Computed values

When Mn3K2O7 in P-1, triclinic is calculated with r2SCAN+U, the first-neighbor distance r(Mn–O) is 1.83 Å and the first-neighbor distance r(K–O) is 2.53 Å. When In9Zn2Ba in P6/mmm, hexagonal is calculated with r²SCAN, the barium 5d density of states at the Fermi energy per eV per barium atom is 0.58, the zinc 3d density of states at the Fermi energy per eV per zinc atom is 0.015, the indium 5s density of states at the Fermi energy per eV per indium atom is 0.12 and the indium 5p density of states at the Fermi energy per eV per indium atom is 0.34. When the Pt2LaSr7 (11-1) surface in C2/m, monoclinic is calculated with r²SCAN, the surface energy γ is 0.4 J m-2. We ran r2SCAN+U on NbTiMn2La3CaO12 in P21, monoclinic and found that its bulk elastic modulus is 153 GPa. We ran rev-vdW-DF2 on Ge (germanium) (remark: the same as without the splitting, since it has no polar mode) and found that its ω_max(Γ) with LO-TO splitting is 277 cm⁻¹. Experiment gives Ge (Fd-3m) a zone-centre LO phonon of 37 meV (p-type). When Ni4B3 in C2/c, monoclinic is calculated with r²SCAN, the vibrational free energy at 50 K is 65 meV per atom, the vibrational free energy at 100 K is 64 meV per atom, the vibrational free energy at 200 K is 56 meV per atom, the vibrational free energy at 298 K is 40 meV per atom, the vibrational free energy at 600 K is -45 meV per atom and the vibrational free energy at 1000 K is -213 meV per atom. When Ga2Cu4PtNi5 in C2/m, monoclinic is calculated with PBEsol+DMFT, the largest screened d-shell local moment in the paramagnetic phase is 0.120 Bohr magnetons, the highest instantaneous on-site magnetic moment of the d electrons is 0.985 Bohr magnetons and the quasiparticle mass enhancement is 1.447. We ran r2SCAN+rVV10 on a sheet of CoRe2O8 in P-3m1 (1 layer) and found that its energy of cleavage is 0.5 J m-2.